{"compound": "GaMnBaF7", "space_group": "C2/c", "method": "r2SCAN+U", "mean Bader basin volume (Ba) [Å³]": 23.3, "mean Bader basin volume (Mn) [Å³]": 10.1, "mean Bader basin volume (Ga) [Å³]": 6.4, "mean Bader basin volume (F) [Å³]": 13.4}
{"compound": "NbSeS", "space_group": "R3m", "method": "r2SCAN+rVV10", "energy above hull [meV/atom]": 13, "cohesive energy [eV/atom]": 5.30, "density [g/cm³]": 5.34}
{"compound": "Al4IrY2Ge2", "space_group": "I4/mmm", "system": "193Ir Mössbauer effect", "method": "r2SCAN", "isomer shift against Ir metal (Ir) [mm/s]": 0.91}
{"compound": "Bi2Sr2Ba", "space_group": "P-3m1", "system": "with the lattice vectors of BaSr2Sb2", "method": "HSE06", "remark": "without LO-TO splitting", "highest zone-center phonon [cm-1]": 128}
{"compound": "UInLiSe3", "space_group": "P2_1/m", "method": "r2SCAN+rVV10", "energy above hull [meV/atom]": 111, "cohesive energy [eV/atom]": 4.21, "density [g/cm³]": 6.01, "formation energy with spin-orbit coupling [eV/atom]": -1.148}
{"compound": "ThCr2Si2-type Ir2NdSi2", "system": "neutral neodymium-site vacancy (V_Nd), Nd-rich chemical potentials", "method": "r2SCAN", "unrelaxed formation energy [eV]": 4.43, "change of net moment without 4f moments [μB]": 0.0}
{"compound": "Fe2W Laves phase(10-10) slab", "system": "outermost layer W2Fe, subsurface 2 Fe", "method": "r2SCAN", "work function [eV]": 4.51}
{"compound": "GaCd3La4", "space_group": "R-3m", "method": "HSEsol+SOC", "volume [Å³/atom]": 28.6}
{"compound": "CuPd2IrMn2", "space_group": "P4/mmm", "method": "r2SCAN", "shear modulus [GPa]": 73, "Young's modulus [GPa]": 191}
{"compound": "C12H8CdN8", "space_group": "C2/c", "method": "r2SCAN+rVV10", "energy above hull [meV/atom]": 262, "cohesive energy [eV/atom]": 5.10, "density [g/cm³]": 2.07}
{"compound": "GaAuTe4", "space_group": "C2/m", "method": "r2SCAN+rVV10", "formation energy [eV/atom]": -0.11}
{"compound": "InZnAg", "space_group": "P3m1", "method": "r2SCAN", "field gradient Vzz (In) [×10²¹ V/m²]": -6.70, "field gradient's asymmetry (In)": 0.00, "quadrupole coupling size (In) [MHz]": 125, "highest NQR line (In) [MHz]": 20.8}